Formula  Symmetry  System  Functional  Result  experiment
full-Heusler Ru2TiGe  -  -  PET-OMAD-S (machine-learned potential)  frequency of the lowest Γ-point optical mode (negative values denote imaginary frequencies) 205.2 cm^-1; average linear CTE at room temperature 7.567 ppm/°C; heat-capacity-weighted average of the mode Grüneisen parameters at room temperature 1.840; C_p at room temperature 92.44 J/(mol K); absolute entropy at 298.15 K 106.72 J/(mol K)  -
Hf3P4  P4/nmm  -  PET-MAD, harmonic, on a structure that the potential relaxed and DFT didn't  ω_upper/ω_lower of the lowest phonon gap (MLIP, 1 if none) 1.13; vibrational zero-point energy calculated with a machine learning force field 40.5 meV/atom; vibrational entropy at 298 K by a learned potential 206.5 J/(mol K)  -
CaAgSi2  Pnma  -  r²SCAN  energy above the ground-state hull 50 meV/atom; atomization energy per atom 3.91 eV/atom; N(E_F) 0.28 per eV per atom; band-structure Sommerfeld coefficient γ_band 2.60 mJ/(mol K²); density 4.23 g cm⁻³  -
PtZnSb  F-43m  -  r²SCAN  energy above the ground-state hull 55 meV/atom; atomization energy per atom 3.70 eV/atom; N(E_F) 0.33 per eV per atom; band-structure Sommerfeld coefficient γ_band 2.31 mJ/(mol K²); density 10.69 g cm⁻³; formation energy E_f calculated with spin–orbit coupling (SOC) -0.446 eV/atom  -
zinc-blende BeS  F-43m  -  r²SCAN, harmonic, at constant volume  constant-volume heat capacity at 298 K (r2SCAN, harmonic approximation) 36.0 J/(mol K)  heat capacity = 34 J/(mol K) (298 K)
MgCa3Sr4  P4/mmm  -  r²SCAN  energy above the ground-state hull 38 meV/atom; atomization energy per atom 1.89 eV/atom; N(E_F) 1.19 per eV per atom; band-structure Sommerfeld coefficient γ_band 22.48 mJ/(mol K²); density 2.20 g cm⁻³  -
Ir2EuP2  P3221  -  r²SCAN  constant-volume heat capacity (Cv, 50 K) 36.5 J/(mol K); constant-volume heat capacity (Cv, 100 K) 68.5 J/(mol K); constant-volume heat capacity (Cv, 200 K) 99.0 J/(mol K); constant-volume heat capacity (Cv, 298 K) 111.0 J/(mol K); constant-volume heat capacity (Cv, 600 K) 121.0 J/(mol K); constant-volume heat capacity (Cv, 1000 K) 123.5 J/(mol K)  -
Al2AgCuTe4  I-4  -  r²SCAN  average linear CTE at room temperature 8.589 ppm/°C; heat-capacity-weighted average of the mode Grüneisen parameters at room temperature 0.990; C_p at room temperature 189.76 J/(mol K); absolute entropy at 298.15 K 316.32 J/(mol K)  -
Zr3GeN  Cmcm  -  r²SCAN  energy above the ground-state hull 0.0 meV/atom; atomization energy per atom 6.45 eV/atom; N(E_F) 0.44 per eV per atom; band-structure Sommerfeld coefficient γ_band 5.15 mJ/(mol K²); density 7.09 g cm⁻³  -
Y2FeCo3  P63/mmc  (10-10) surface, 8.8 Å film  PBEsol+DMFT  electronic specific-heat coefficient γ 73.32 mJ/(mol K²)  -
WNb2  I4/mmm  -  r²SCAN  frequency of the lowest Γ-point optical mode (negative values denote imaginary frequencies) 172.0 cm^-1; average linear CTE at room temperature 6.187 ppm/°C; heat-capacity-weighted average of the mode Grüneisen parameters at room temperature 1.690; C_p at room temperature 73.26 J/(mol K); absolute entropy at 298.15 K 99.06 J/(mol K)  -
MoTi4C4  I4/m  -  r²SCAN  energy above the ground-state hull 66 meV/atom; atomization energy per atom 6.90 eV/atom; N(E_F) 0.41 per eV per atom; band-structure Sommerfeld coefficient γ_band 8.73 mJ/(mol K²); density 5.54 g cm⁻³  -